Simulation summary

Q: What does r2SCAN+rVV10 give for Lu(OH)2Cl in #62?
A: The bulk over shear modulus is 1.70, the longitudinal sound speed is 4.40 km/s, the transverse sound speed is 2.52 km/s, the mean sound speed is 2.80 km/s, the Debye temperature is 373 K and the minimum lattice thermal conductivity is 1.0 W/(m K).

Task: estimate the DFT-r2SCAN result for Hf3Fe2Zn3 in #189 (remark: metallic, and in good metals electrons carry most of the heat).
Answer: bulk over shear modulus 2.02, longitudinal sound speed 4.30 km/s, transverse sound speed 2.35 km/s, mean sound speed 2.62 km/s, Debye temperature 306 K and minimum lattice thermal conductivity 0.77 W/(m K)

Task: estimate the r2SCAN+rVV10 result for Pd2PtBi6 in #162 (remark: metallic, and in good metals electrons carry most of the heat).
Answer: bulk over shear modulus 3.29, longitudinal sound speed 3.17 km/s, transverse sound speed 1.48 km/s, mean sound speed 1.66 km/s, Debye temperature 166 K and minimum lattice thermal conductivity 0.38 W/(m K)

Q: What does DFT-r2SCAN give for Y2PtB10 in #55 (remark: metallic, and in good metals electrons carry most of the heat)?
A: The bulk over shear modulus is 1.70, the longitudinal sound speed is 7.67 km/s, the transverse sound speed is 4.40 km/s, the mean sound speed is 4.89 km/s, the Debye temperature is 669 K and the minimum lattice thermal conductivity is 1.9 W/(m K).

Task: estimate the DFT-r2SCAN result for Gd6Zn23 in #225 (remark: metallic, and in good metals electrons carry most of the heat).
Answer: bulk over shear modulus 1.80, longitudinal sound speed 4.18 km/s, transverse sound speed 2.36 km/s, mean sound speed 2.63 km/s, Debye temperature 302 K and minimum lattice thermal conductivity 0.74 W/(m K)

Q: What does DFT-r2SCAN give for NaFeAs in #129?
A: The bulk over shear modulus is 1.51, the longitudinal sound speed is 4.43 km/s, the transverse sound speed is 2.63 km/s, the mean sound speed is 2.91 km/s, the Debye temperature is 325 K and the minimum lattice thermal conductivity is 0.76 W/(m K).

Q: What does DFT-r2SCAN give for Hf6Zn6N in #227 (remark: metallic, and in good metals electrons carry most of the heat)?
A: The bulk over shear modulus is 1.80, the longitudinal sound speed is 4.31 km/s, the transverse sound speed is 2.44 km/s, the mean sound speed is 2.71 km/s, the Debye temperature is 319 K and the minimum lattice thermal conductivity is 0.80 W/(m K).

Task: estimate the r2SCAN+rVV10 result for C26H42N4 in #2.
Answer: bulk over shear modulus 2.24, longitudinal sound speed 3.95 km/s, transverse sound speed 2.09 km/s, mean sound speed 2.34 km/s, Debye temperature 352 K and minimum lattice thermal conductivity 1.2 W/(m K)